Calculated properties

compound  space group  method  result
orthorhombic Y<sub>3</sub>BiO<sub>4</sub>Se<sub>2</sub>  Amm2  hybrid DFT (HSE06)  conventional cell volume 354.1 Å³; number of formula units Z 2; volume per atom 17.70 Å³
orthorhombic Ba<sub>4</sub>SrZr<sub>5</sub>O<sub>15</sub>  Cmmm  PET-MAD-S 1.6 (machine-learned potential)  volume of the unit cell 736.0 Å³; number of formula units Z 2; volume per atom 14.72 Å³
triclinic CaCr<sub>2</sub>F<sub>12</sub>  P-1  r2SCAN+U+rVV10  volume of the unit cell (Z = 1) 195.0 Å³; volume per atom 13.00 Å³
orthorhombic TaCo  Pmma  SCAN+rVV10  volume of the conventional unit cell (4 atoms) 54.23 Å³
C8H10O4  P21  r2SCAN+D3(BJ)-ATM  volume of the unit cell (44 atoms) 370.4 Å³
Fe18O25(OH)4  C2  r2SCAN+U+rVV10  cell volume 1025 Å³; number of atoms in the cell 102; volume per atom 10.05 Å³
orthorhombic Pb<sub>2</sub>GeSiO<sub>8</sub>  Pmmm  MACE-MPA-0 (machine-learned potential)  unit-cell volume 143.8 Å³; number of formula units Z 1
hexagonal Cr<sub>4</sub>NiGaC<sub>2</sub>  P-6m2  PET-OMat-S (machine-learned potential)  conventional cell volume (8 atoms) 85.59 Å³
orthorhombic YNiGe<sub>3</sub>  Cmmm  rVV10  volume of the conventional unit cell 376.0 Å³; number of formula units Z 4
monoclinic Zr<sub>5</sub>Mo  C2/m  DFT-PBEsol  conventional cell volume 250.1 Å³; number of atoms in the cell 12
tetragonal FeCoBe<sub>2</sub>  I4/mmm  DFT (r2SCAN)  unit cell volume (Z = 2) 75.84 Å³
LuSbO4  P2/c  SevenNet-l3i5 (machine-learned potential)  volume of the conventional unit cell 152.7 Å³; number of atoms in the cell 12
rhombohedral Cd<sub>2</sub>Zn<sub>2</sub>S<sub>3</sub>Se  R3m  SevenNet-0+D3(BJ) (machine-learned potential)  volume of the conventional unit cell (hexagonal axes) 1103 Å³; number of formula units Z 6
orthorhombic CoNi<sub>3</sub>  Cmmm  EAM (force field)  cell volume V 87.70 Å³; number of formula units Z 2; volume per atom 10.96 Å³
Ba2BiTaO6  P4/mmm  TPSS  cell volume 160.2 Å³; number of formula units Z 1
tetragonal BeHgPb<sub>2</sub>As<sub>4</sub>  I-42m  HSEsol  unit-cell volume 408.0 Å³; number of atoms in the cell 16; volume per atom 25.50 Å³